[ab initio molecular dynamics (r2SCAN, at a learned potential's melting point)] Sm2BiSb (R-3m), temperature: melting, phases: both: melting enthalpy ΔHm from first-principles molecular dynamics = 166.0 kJ/mol, AIMD relative volume change upon melting = 6.0 %, mass density of the liquid phase from first-principles molecular dynamics at the computed melting point = 7.04 g/cc, average atomic diffusion coefficient in the melt at the calculated melting point (AIMD) = 2.1 10⁻⁵ cm²/s, electronic DOS at EF of the melt from ab initio molecular dynamics at the calculated melting temperature = 0.60 per eV and atom, volume of the solid at the calculated melting point from ab initio molecular dynamics = 35.15 Å³ per atom
[r2SCAN] amorphous Fe81B14Co5 (remark: a learned potential made the glass): S_vib at room temperature = 3.14 k_B per atom, zero-point energy = 45.6 meV per atom
[PBEsol+DMFT] TaTcIrAl (P4_2/mmc): Sommerfeld coefficient γ = 1.264 mJ/(mol K²)
[r2SCAN] TmAu3 (Pmmn) (remark: 4f levels left out): energy above the ground-state hull = 0.0 meV per atom, density of states at the Fermi energy = 0.32 per eV per atom, band value of the electronic specific heat coefficient = 3.00 mJ/(mol K²), volumetric mass density = 16.47 g/cc, formation energy per atom including spin-orbit coupling = -0.788 eV/atom